{"formula": "strontium calcium nitride SrCa2N2", "sg": "P-3m1", "xc": "PET-OMat-S+D3(BJ) (machine-learned potential)", "unit-cell volume (5 atoms) [Å³]": 91.23}
{"formula": "Ba-Au compound Ba3Au", "sg": "R-3c", "xc": "DFT (r2SCAN)", "unit cell volume (hexagonal axes) [Å³]": 1293, "number of formula units Z": 6}
{"formula": "Pb5STe4", "sg": "I4/mmm", "xc": "PET-OMAD-S (machine-learned potential)", "unit cell volume [Å³]": 639.3, "number of formula units Z": 2}
{"formula": "Ti-Ta-Ag-Al compound TiTaAgAl5", "sg": "P4/mmm", "xc": "DFT (r2SCAN)", "conventional cell volume (Z = 1) [Å³]": 129.3}
{"formula": "Y3PTe2", "sg": "P-3m1", "xc": "r2SCAN+rVV10", "cell volume V [Å³]": 160.6, "number of formula units Z": 1, "volume per atom [Å³]": 26.76}
{"formula": "silver gallium ditelluride", "sg": "P-4m2", "xc": "hybrid DFT (HSE06)", "cell volume (Z = 1) [Å³]": 123.5, "volume per atom [Å³]": 30.88}
{"formula": "Cd3MgSe2Te2", "sg": "P3m1", "xc": "DFT (r2SCAN)", "unit cell volume [Å³]": 252.9, "number of formula units Z": 1, "volume per atom [Å³]": 31.61}
{"formula": "VNO", "sg": "I4_1md", "xc": "DFT (r2SCAN)", "unit cell volume (Z = 4) [Å³]": 129.7, "volume per atom [Å³]": 10.81}
{"formula": "diprotactinium pentoxide", "sg": "R-3m", "xc": "DFT (r2SCAN)", "cell volume V (hexagonal axes) [Å³]": 239.6, "number of formula units Z": 3}
{"formula": "Ta-Zn compound TaZn2", "sg": "P6_3/mmc", "xc": "DFT (PBE)", "unit cell volume (12 atoms) [Å³]": 179.7}
{"formula": "fcc metallic silver", "xc": "EAM (force field)", "unit-cell volume [Å³]": 68.41, "number of atoms in the cell": 4}
{"formula": "niobium palladium boride Nb5Pd2B12", "sg": "Immm", "xc": "DFT (r2SCAN)", "volume of the conventional unit cell (Z = 2) [Å³]": 359.5}